DFT results

Formula & Space group & Functional & Result \\
\hline
FeO6RuSr2 & P4/mmm, #123 & r²SCAN & ΔHf -2.18 eV atom⁻¹ \\
Br4Li2Mg & Cmmm, #65 & HSE & calculated band gap Eg 5.80 eV \\
CNTaTi & P4/mmm, #123 & GGA-PBEsol & wavenumber of the lowest-lying optical phonon at the Brillouin zone centre (negative if imaginary) 216.7 cm⁻¹; 300 K lattice-scattering resistivity in the basal plane 19.12 μΩ·cm; c-axis resistivity due to electron-phonon scattering at room temperature 15.00 μΩ·cm; λe-ph 0.809; average distance an electron travels between collisions at room temperature 4.539 nm \\
Au3CsGe & P4mm, #99 & r²SCAN with spin-orbit coupling & average spin splitting at the Fermi level (r2SCAN) 116 meV \\